First-principles data

compound	symmetry	theory	result
Ca$_8$CuN$_2$	C2/m	r2SCAN meta-GGA	energy above the ground-state hull 100 meV/atom; cohesion energy 3.15 eV per atom; total density of states (TDOS) at E$_F$ 0.49 per eV per atom; bare linear specific-heat coefficient γ$_b$ 12.8 mJ/(mol K²); density 2.22 g/cm3
VNiSb$_2$	Pnma	r2SCAN meta-GGA	energy above the ground-state hull 153 meV/atom; cohesion energy 3.72 eV per atom; total density of states (TDOS) at E$_F$ 0.43 per eV per atom; bare linear specific-heat coefficient γ$_b$ 4.08 mJ/(mol K²); density 8.00 g/cm3; spin-orbit-corrected formation energy per atom -0.109 eV per atom
Na4NiCo3O8	R-3m	r²SCAN+U	energy above the ground-state hull 10 meV/atom; total density of states (TDOS) at E$_F$ 0.20 per eV per atom; bare linear specific-heat coefficient γ$_b$ 7.4 mJ/(mol K²); density 5.01 g/cm3
AgBi4Te7	P-3m1	r²SCAN+rVV10	energy above the ground-state hull 26 meV/atom; cohesion energy 2.78 eV per atom; total density of states (TDOS) at E$_F$ 0.56 per eV per atom; bare linear specific-heat coefficient γ$_b$ 15.8 mJ/(mol K²); density 7.73 g/cm3; spin-orbit-corrected formation energy per atom -0.146 eV per atom
Sr$_{18}$La$_2$MgRu$_9$O$_{40}$	C2/m	r2SCAN meta-GGA	energy above the ground-state hull 16 meV/atom; cohesion energy 5.49 eV per atom; total density of states (TDOS) at E$_F$ 0.20 per eV per atom; bare linear specific-heat coefficient γ$_b$ 32.2 mJ/(mol K²); density 5.94 g/cm3
La$_3$RhAu	Cmcm	r2SCAN meta-GGA	energy above the ground-state hull 25 meV/atom; cohesion energy 4.84 eV per atom; total density of states (TDOS) at E$_F$ 0.86 per eV per atom; bare linear specific-heat coefficient γ$_b$ 10.10 mJ/(mol K²); density 7.91 g/cm3; spin-orbit-corrected formation energy per atom -0.716 eV per atom
Sc6IrGa3	P21/m	r2SCAN meta-GGA	energy above the ground-state hull 76 meV/atom; cohesion energy 4.63 eV per atom; total density of states (TDOS) at E$_F$ 0.50 per eV per atom; bare linear specific-heat coefficient γ$_b$ 11.8 mJ/(mol K²); density 5.79 g/cm3; spin-orbit-corrected formation energy per atom -0.644 eV per atom
ScZnAlGe$_2$	P3m1	r2SCAN meta-GGA	energy above the ground-state hull 0.0 meV/atom; cohesion energy 3.78 eV per atom; total density of states (TDOS) at E$_F$ 0.17 per eV per atom; bare linear specific-heat coefficient γ$_b$ 2.00 mJ/(mol K²); density 4.97 g/cm3
CaAu2Bi	Fm-3m	r2SCAN meta-GGA	energy above the ground-state hull 111 meV/atom; cohesion energy 3.31 eV per atom; total density of states (TDOS) at E$_F$ 0.50 per eV per atom; bare linear specific-heat coefficient γ$_b$ 4.76 mJ/(mol K²); density 11.57 g/cm3; spin-orbit-corrected formation energy per atom -0.475 eV per atom
Ba2Pd4Sn3Sb	P-4m2	r2SCAN meta-GGA	energy above the ground-state hull 18 meV/atom; cohesion energy 4.05 eV per atom; total density of states (TDOS) at E$_F$ 0.53 per eV per atom; bare linear specific-heat coefficient γ$_b$ 12.5 mJ/(mol K²); density 7.94 g/cm3; spin-orbit-corrected formation energy per atom -0.769 eV per atom
La$_2$NiPd$_4$Ga$_3$	P$\bar{4}$m2	r2SCAN meta-GGA	energy above the ground-state hull 64 meV/atom; cohesion energy 4.49 eV per atom; total density of states (TDOS) at E$_F$ 0.68 per eV per atom; bare linear specific-heat coefficient γ$_b$ 16.0 mJ/(mol K²); density 8.46 g/cm3
La$_6$Pt$_{13}$Al$_4$	Im$\bar{3}$m	r2SCAN meta-GGA	energy above the ground-state hull 1 meV/atom; cohesion energy 6.06 eV per atom; total density of states (TDOS) at E$_F$ 0.36 per eV per atom; bare linear specific-heat coefficient γ$_b$ 19.6 mJ/(mol K²); density 12.51 g/cm3; spin-orbit-corrected formation energy per atom -1.169 eV per atom
HfNbSb	Pmmn	r2SCAN meta-GGA	energy above the ground-state hull 20 meV/atom; cohesion energy 5.58 eV per atom; total density of states (TDOS) at E$_F$ 0.37 per eV per atom; bare linear specific-heat coefficient γ$_b$ 2.61 mJ/(mol K²); density 10.59 g/cm3; spin-orbit-corrected formation energy per atom -0.469 eV per atom
Ce2CoRu	Pmmn	r2SCAN meta-GGA	energy above the ground-state hull 0.0 meV/atom; cohesion energy 5.09 eV per atom; total density of states (TDOS) at E$_F$ 0.92 per eV per atom; bare linear specific-heat coefficient γ$_b$ 8.68 mJ/(mol K²); density 8.73 g/cm3
ScFe$_6$Si$_6$	P6/mmm	r2SCAN meta-GGA	energy above the ground-state hull 5 meV/atom; cohesion energy 5.00 eV per atom; total density of states (TDOS) at E$_F$ 0.38 per eV per atom; bare linear specific-heat coefficient γ$_b$ 11.7 mJ/(mol K²); density 5.60 g/cm3
Fe$_5$Ir$_4$	I4/mmm	r2SCAN meta-GGA	energy above the ground-state hull 138 meV/atom; cohesion energy 5.81 eV per atom; total density of states (TDOS) at E$_F$ 0.76 per eV per atom; bare linear specific-heat coefficient γ$_b$ 16.11 mJ/(mol K²); density 14.65 g/cm3; spin-orbit-corrected formation energy per atom -0.060 eV per atom
La2Pt2Ga	C2/c	r2SCAN meta-GGA	energy above the ground-state hull 62 meV/atom; cohesion energy 5.53 eV per atom; total density of states (TDOS) at E$_F$ 0.59 per eV per atom; bare linear specific-heat coefficient γ$_b$ 7.00 mJ/(mol K²); density 10.73 g/cm3; spin-orbit-corrected formation energy per atom -1.102 eV per atom
Sc$_4$IrTe	Pnma	r2SCAN meta-GGA	energy above the ground-state hull 2 meV/atom; cohesion energy 5.17 eV per atom; total density of states (TDOS) at E$_F$ 0.72 per eV per atom; bare linear specific-heat coefficient γ$_b$ 10.26 mJ/(mol K²); density 6.36 g/cm3; spin-orbit-corrected formation energy per atom -0.912 eV per atom
BaMgPt	P4/nmm	r2SCAN meta-GGA	energy above the ground-state hull 0.0 meV/atom; cohesion energy 3.90 eV per atom; total density of states (TDOS) at E$_F$ 0.28 per eV per atom; bare linear specific-heat coefficient γ$_b$ 1.98 mJ/(mol K²); density 7.26 g/cm3; spin-orbit-corrected formation energy per atom -0.720 eV per atom
HfTi$_2$PtN	P4/mmm	r2SCAN meta-GGA	energy above the ground-state hull 55 meV/atom; cohesion energy 6.56 eV per atom; total density of states (TDOS) at E$_F$ 0.49 per eV per atom; bare linear specific-heat coefficient γ$_b$ 5.80 mJ/(mol K²); density 11 g/cm3; spin-orbit-corrected formation energy per atom -1.318 eV per atom
TiCrMnAl	F$\bar{4}$3m	r2SCAN meta-GGA	energy above the ground-state hull 75 meV/atom; cohesion energy 3.95 eV per atom; total density of states (TDOS) at E$_F$ 0.44 per eV per atom; bare linear specific-heat coefficient γ$_b$ 4.16 mJ/(mol K²); density 5.45 g/cm3
Y$_3$Mg$_2$RhIr$_2$Sn	Amm2	r2SCAN meta-GGA	energy above the ground-state hull 37 meV/atom; cohesion energy 5.06 eV per atom; total density of states (TDOS) at E$_F$ 0.59 per eV per atom; bare linear specific-heat coefficient γ$_b$ 12.51 mJ/(mol K²); density 8.19 g/cm3; spin-orbit-corrected formation energy per atom -0.743 eV per atom
Zr$_2$AuO	Cmcm	r2SCAN meta-GGA	energy above the ground-state hull 115 meV/atom; cohesion energy 6.05 eV per atom; total density of states (TDOS) at E$_F$ 0.53 per eV per atom; bare linear specific-heat coefficient γ$_b$ 4.96 mJ/(mol K²); density 10.27 g/cm3; spin-orbit-corrected formation energy per atom -1.660 eV per atom
Ag$_6$PuF$_{12}$	R$\bar{3}$	r2SCAN meta-GGA	energy above the ground-state hull 56 meV/atom; cohesion energy 3.53 eV per atom; total density of states (TDOS) at E$_F$ 0.48 per eV per atom; bare linear specific-heat coefficient γ$_b$ 21.7 mJ/(mol K²); density 6.18 g/cm3; spin-orbit-corrected formation energy per atom -1.905 eV per atom
Y$_2$MgInN	P4/mmm	r2SCAN meta-GGA	energy above the ground-state hull 84 meV/atom; cohesion energy 4.44 eV per atom; total density of states (TDOS) at E$_F$ 0.06 per eV per atom; bare linear specific-heat coefficient γ$_b$ 0.75 mJ/(mol K²); density 5.38 g/cm3
Ti$_3$CuO	Cmcm	r2SCAN meta-GGA	energy above the ground-state hull 27 meV/atom; cohesion energy 5.41 eV per atom; total density of states (TDOS) at E$_F$ 0.74 per eV per atom; bare linear specific-heat coefficient γ$_b$ 8.75 mJ/(mol K²); density 5.71 g/cm3
Zr$_2$CrIn	P4/mmm	r2SCAN meta-GGA	energy above the ground-state hull 185 meV/atom; cohesion energy 4.39 eV per atom; total density of states (TDOS) at E$_F$ 0.74 per eV per atom; bare linear specific-heat coefficient γ$_b$ 6.96 mJ/(mol K²); density 7.31 g/cm3
Ca2InGa	Fm-3m	r2SCAN meta-GGA	energy above the ground-state hull 50 meV/atom; cohesion energy 2.86 eV per atom; total density of states (TDOS) at E$_F$ 0.43 per eV per atom; bare linear specific-heat coefficient γ$_b$ 4.08 mJ/(mol K²); density 4.16 g/cm3
La$_3$MgPt	C2/m	r2SCAN meta-GGA	energy above the ground-state hull 70 meV/atom; cohesion energy 4.38 eV per atom; total density of states (TDOS) at E$_F$ 0.90 per eV per atom; bare linear specific-heat coefficient γ$_b$ 10.55 mJ/(mol K²); density 6.91 g/cm3; spin-orbit-corrected formation energy per atom -0.537 eV per atom
MgZrCu	P-62m	r2SCAN meta-GGA	energy above the ground-state hull 78 meV/atom; cohesion energy 3.82 eV per atom; total density of states (TDOS) at E$_F$ 0.78 per eV per atom; bare linear specific-heat coefficient γ$_b$ 5.49 mJ/(mol K²); density 5.46 g/cm3
Ag$_4$Au$_3$In$_2$	C2/m	r2SCAN meta-GGA	energy above the ground-state hull 27 meV/atom; cohesion energy 3.08 eV per atom; total density of states (TDOS) at E$_F$ 0.26 per eV per atom; bare linear specific-heat coefficient γ$_b$ 5.58 mJ/(mol K²); density 12.66 g/cm3; spin-orbit-corrected formation energy per atom -0.126 eV per atom
BaIrIn$_4$	Pmma	r2SCAN meta-GGA	energy above the ground-state hull 2 meV/atom; cohesion energy 3.61 eV per atom; total density of states (TDOS) at E$_F$ 0.29 per eV per atom; bare linear specific-heat coefficient γ$_b$ 4.14 mJ/(mol K²); density 8.52 g/cm3; spin-orbit-corrected formation energy per atom -0.481 eV per atom